Calculated properties

[r2SCAN] AgCTi3 [No. 221]: optical absorption per unit volume of a small spherical particle in water between 400 and 700 nm = 14 μm²/μm³, optical absorption per unit volume of a small spherical particle in water between 700 and 1350 nm = 4.0 μm²/μm³